Computed values

We ran r2SCAN+rVV10 on RbMnTe2 (I-4m2) and found that its magnetization M is 1.0 μB per atom. When Br3 Fe1 H4 N1 (P1) is calculated with r2SCAN+U+rVV10, the 45 component of the elastic stiffness tensor in Voigt notation is 0.4 GPa, the 46 component of the elastic stiffness tensor in Voigt notation is 0.6 GPa and the 56 component of the elastic stiffness tensor in Voigt notation is 0.6 GPa. We ran r2SCAN+rVV10 on C10H14N8NiO2 (C2/m) and found that its site-projected magnetic moment of Ni is 1.66 Bohr magnetons and its site-projected magnetic moment of O is 0.04 Bohr magnetons. When PaRuPt2 (P4/mmm) is calculated with r2SCAN, the absorption cross section per particle volume (C$_{abs}$/V) for a small sphere immersed in water, 400 to 700 nm is 7.6 μm²/μm³ and the absorption cross section per particle volume (C$_{abs}$/V) for a small sphere immersed in water, 700 to 1350 nm is 4.7 μm²/μm³. We ran r2SCAN+U on Cr1 F8 H2 K2 (P2$_1$/c) and found that its hole eff. mass (b direction) is 43 m0 and its m$_h$* (10° from c) is 45 m0. We ran r2SCAN on B12 La1 Sr1 (Fm-3m) and found that its distance between nearest boron atoms is 1.68 Å, its NN La–B separation is 3.06 Å and its NN Sr–B separation is 3.06 Å. When a (100) slab of Ba1 Mg5 Pt2 (Immm) (thickness t = 10.8 Å) is calculated with r2SCAN+SOC (remark: doubtful: it includes the strain energy of another functional's geometry), the specific surface energy is 0.9 J m-2. We ran r2SCAN+rVV10 on Bi3 Ga1 Se6 (Cmc2$_1$) and found that its c-axis hole mass m$_h$,c is 0.49 m0, its m$_h$* along a is 2.5 m0 and its hole eff. mass (b direction) is 4.8 m0. When Be1 Hg1 Se2 (I-42d) is calculated with HSE06, the high-frequency dielectric constant is 7.39, the index of refraction (n) is 2.72, the birefringence is 0.144, the R (below E$_g$) is 0.214 and the electronic polarizability volume is 14.5 Å³ per formula unit. We ran rev-vdW-DF2 on Al1 B1 N2 (Pc) (uniaxially strained by +1% along [001]) and found that its E(ε) − E(0) is 1.374 meV/atom and its uniaxial stress (+ tensile, − compressive) is 4.912 GPa. When a (311) slab of Dy1 Pt1 Sb1 (F-43m) (terminated by half a layer of Pt over Sb) is calculated with r2SCAN, the work function Φ is 4.4 eV. When electron carriers in Ag2 O4 Sc1 Y1 (P-3m1) is calculated with HSE06 + SOC, the Seebeck coefficient at 300 K and a carrier concentration of 1e+18 cm⁻³ is -448 μV K⁻¹, the Seebeck coefficient at 300 K and a carrier concentration of 1e+19 cm⁻³ is -254 μV K⁻¹ and the Seebeck coefficient at 300 K and a carrier concentration of 1e+20 cm⁻³ is -95 μV K⁻¹. We ran HSE06 + SOC on electrons in Al4C2SeS (I-4) and found that its Seebeck coefficient at 900 K and a carrier concentration of 1e+18 cm⁻³ is -516 μV K⁻¹, its Seebeck coefficient at 900 K and a carrier concentration of 1e+19 cm⁻³ is -322 μV K⁻¹ and its Seebeck coefficient at 900 K and a carrier concentration of 1e+20 cm⁻³ is -157 μV K⁻¹. We ran r2SCAN on CaScPd6 (P4/mmm) and found that its distance between nearest palladium atoms is 2.78 Å, its NN Sc–Pd separation is 2.78 Å and its NN Ca–Pd separation is 2.86 Å. When MnNi2Pt (P4/mmm) is calculated with r2SCAN, the K$_0$ is 195 GPa. We ran r2SCAN on Ag1 Al1 Cu1 In1 Te4 (I-4) and found that its volume per atom is 30 Å³ per atom. We ran r2SCAN+rVV10 on gallium sesquisulfide (Ga$_2$S$_3$) (Cmc2$_1$) and found that its number of electrons in occupied 4s states per Ga atom is 0.9, its centre of gravity of the occupied Ga 4s states with respect to the top of the valence band is -7.00 eV, its number of electrons in occupied 4p states per Ga atom is 1.7, its number of electrons in occupied 3p states per S atom is 4.5 and its centre of gravity of the occupied S 3p states with respect to the top of the valence band is -2.31 eV. When the Ni$_\text{Cu}$ defect in Cu8 Se6 Si1 (Pmn2$_1$) (Wyckoff position 4b at (0.19, 0.0, 0.21), most favourable chemical potential limit for the defect) is calculated with r2SCAN with HSE06 band edges (remark: further charges may be stable; By its imaginary polar vibration the perfect crystal would distort at 0 K, and these numbers are for the undistorted form), the E$_f$(q = 0, E$_F$ = E$_{VBM}$) is 0.62 eV and the E$_f$(q = -1, E$_F$ = E$_{VBM}$) is 1.63 eV. We ran r2SCAN on Co2 Cu1 O4 Pt1 (P2/c) (superlattice, 2/2 stacking) and found that its calculated E$_g$ is 0.0 eV. We ran r2SCAN with HSE06 band edges on the V$_\text{F}$ defect in Bi2 F2 O9 Rb2 Se3 (Cm) (remark: further charges may be stable) and found that its photoluminescence linewidth at 300 K for recombination of a valence-band hole with the defect in charge state -1 is 0.63 eV. When As1 Pt5 Zn1 (P4/mmm) is calculated with r2SCAN, the ħω_ph at 50% of cumulative ρ(77 K) is 7.9 meV. We ran r2SCAN+rVV10 on Cs2 O4 Sb1 Tl1 (I-4) and found that its electron effective mass for density of states calculations is 1.9 m0, its effective conduction band density of states (300 K) is 6.4e+19 per cm³, its E$_{CB2}$ − E$_{CB1}$ is 0.56 eV, its hole eff. mass is 6.3 m0, its DOS effective mass m*$_{DOS}$ (holes) is 5.8 m0 and its valence-band effective DOS at 300 K is 3.5e+20 per cm³. When I2 Li4 O1 (I4/mmm) (constrained to the Li$_4$OBr$_2$ lattice) is calculated with LDA, the frequency of the lowest Γ-point optical mode (negative values denote imaginary frequencies) is 91.92 cm-1, the average electronic part of the relative permittivity is 4.980, the n$_∞$ (orientational average) is 2.232 and the birefringence (n$_e$ − n$_o$) is -0.001. Experiment gives AgVO3 (orthorhombic) a density of 5200 kg/m³. When AgVO3 (R-3) is calculated with r2SCAN, the D$_{calc}$ is 5.787 g/cm3, the mean nearest-neighbour (NN) spacing is 1.862 Å, the a is 5.025 Å, the unit cell dimension c is 16.28 Å and the Ag–neighbour distance averaged over the 6 closest atoms is 2.428 Å.